compound	space group	functional	result
TiNb2C2	R-3m	BEEF-vdW	unit cell volume (hexagonal axes, 15 atoms) 188.6 Å³
KCrAs	P4/nmm	DFT-PBEsol	unit cell volume (6 atoms) 160.6 Å³
In₂AlGaTe₄	P1	PET-OMAD-S (machine-learned potential)	volume of the unit cell 236.4 Å³; number of formula units Z 1
In4AlN4Sb	R3m	DFT-r2SCAN	conventional cell volume (hexagonal axes, 30 atoms) 531.6 Å³
GeTe	P3m1	r²SCAN+rVV10	unit-cell volume (2 atoms) 61.38 Å³
Cu₃NiO₄	P1̄	r²SCAN+U	unit cell volume 78.48 Å³; number of atoms in the cell 8
SrGe₂Te₃	P3̄m1	rSCAN	unit cell volume 183.3 Å³; number of atoms in the cell 6
CaMg5As4	P-3m1	DFT (LDA)	unit-cell volume 213.1 Å³; number of atoms in the cell 10
CdZn₂SeTe₂	P3m1	PET-MAD-S 1.6 (machine-learned potential)	volume of the unit cell (6 atoms) 171.5 Å³
Co₄GeSi₃	R3	DFT-PBE	conventional cell volume (hexagonal axes) 271.9 Å³; number of formula units Z 3
N2IO6Br	P1	rev-vdW-DF2	volume of the conventional unit cell 178.6 Å³; number of formula units Z 1
BaZnBiF	P4/nmm	DFT-PBE	volume of the unit cell (Z = 2) 206.2 Å³
Zr₃Sc₃Sn₂	Fmmm	DFT-r2SCAN	volume of the conventional unit cell (32 atoms) 716.7 Å³
Fe₁₀CoPd	C2/m	DFT-r2SCAN	cell volume 289.5 Å³; number of atoms in the cell 24; volume per atom 12.06 Å³
Y₃Al	Pm3̄m	mBEEF	cell volume V 110.8 Å³; number of formula units Z 1
Mg2CuAl	P63/mmc	SevenNet-l3i5 (machine-learned potential)	volume of the conventional unit cell (8 atoms) 140.0 Å³